Simulation summary

PET-MAD-S 1.6 (machine-learned potential) predicts that the Sr-Ag-Pd-Au compound Sr2AgPdAu8 [P-6m2] (1 + 1 superlattice) has an elastic constant C44 of 30.25 GPa, a Poisson's ratio (Hill average) of 0.361, a longitudinal speed of sound in a polycrystal of 3.233 km/s, a transverse speed of sound in a polycrystal of 1.509 km/s and an elastic Debye temperature of 182.8 K. r2SCAN+U predicts that CrP2O7 [C2] has a resistivity times mean free path along worst axis of 295 ×10⁻¹⁶ Ω m² and a spin polarisation of current of 100 %. r2SCAN predicts that copper zinc silicide (Cu7ZnSi2) [I4/mmm] has a unscreened plasma energy of free electrons of 7.02 eV, a least unscreened plasma energy over polarisations of 4.94 eV, a lowest plasmon of 15.42 eV, a plasmonic quality −ε1/ε2 at 633 nm of 2.4, a sunlight absorbed by an opaque piece of 22 % and a daylight through a 10 nm film of 42 %. r2SCAN gives Mg3PdGa3Si2 [P-62m] a shear modulus of 40.9 GPa, a Young's modulus of 106 GPa, a Poisson ratio of 0.29, a density of 4.81 g/cm³, a hydrostatic bulk modulus of 84.8 GPa and a universal anisotropy index of 0.00. r2SCAN+rVV10 predicts that TlSbSe2 [Fd-3m] has a shear modulus of 25 GPa and a Young's modulus of 64 GPa. r2SCAN predicts that silver manganese sulfide (Ag3MnS4) [I-42m] has a states at the Fermi level per eV per atom of its element (Ag 4d) of 0.13, a states at the Fermi level per eV per atom of its element (Mn 3d) of 0.53 and a states at the Fermi level per eV per atom of its element (S 3p) of 0.36. r2SCAN+rVV10 gives lanthanum actinium iodide (LaAcI5) [P2_1/m] a field gradient Vzz (La) of 5.50 ×10²¹ V/m², a field gradient's asymmetry (La) of 0.07, a quadrupole coupling size (La) of 27.4 MHz, a highest NQR line (La) of 5.87 MHz, a field gradient Vzz (Ac) of -7.92 ×10²¹ V/m² and a field gradient's asymmetry (Ac) of 0.20. r2SCAN gives the Zn-Al-Sn compound Zn2Al2Sn [I4/mmm] a field gradient Vzz (Zn) of -3.93 ×10²¹ V/m², a field gradient's asymmetry (Zn) of 0.00, a quadrupole coupling size (Zn) of 11.6 MHz, a highest NQR line (Zn) of 3.48 MHz, a field gradient Vzz (Al) of 0.72 ×10²¹ V/m² and a field gradient's asymmetry (Al) of 0.00. BEEF-vdW predicts that Ga incorporated on the B sublattice in calcium iridium nickel boride (Ca3IrNi6B2) [C2/m] (1 in 6) has a density of states within about 0.4 eV of the Fermi level of 0.559 states/eV per atom. r2SCAN predicts that CaPd2Al2 [I4/mmm] has a volume of 18.9 Å³ per atom. HSE06 gives a random alloy of Cu2ZnSn0.875Ge0.125S4 [I-4] a theoretical band gap with spin-orbit coupling of 1.36 eV and a theoretical gap bowing of 0.19 eV. r2SCAN predicts that Cu2CdSiTeS3 [Cm] has a mean longitudinal polar phonon of 29 meV. r2SCAN predicts that the Sc-Rh-Cu compound Sc5Rh4Cu [P4/mmm] has a mean Bader charge (Sc) of 1.56 e, a mean Bader charge (Rh) of -1.62 e and a mean Bader charge (Cu) of -1.32 e. r2SCAN predicts that lithium copper iridium oxide (Li2Cu2IrO6) [C2/m] has a theoretical least direct gap of 0.58 eV and a theoretical band gap with spin-orbit coupling of 0.24 eV. r2SCAN with HSE06 band edges gives Eu on Ca's site in CaZnOS [P63mc] (in the growth that favours it most) a formation energy with Fermi level in mid gap of 0.03 eV. r2SCAN+D3(BJ) gives a sheet of Ac2SiBr2 [P-3m1] (1 layer) a surface electron affinity of 4.02 eV.